| Compound | Space group | System | Method | Remark | Highest stable charge [e] | Lowest stable charge [e] |
|---|---|---|---|---|---|---|
| θ-alumina | C2/m | magnesium dopant on an aluminum site paired with the oxygen vacancy | HSE06 | shallow levels aren't counted | 1 | -1 |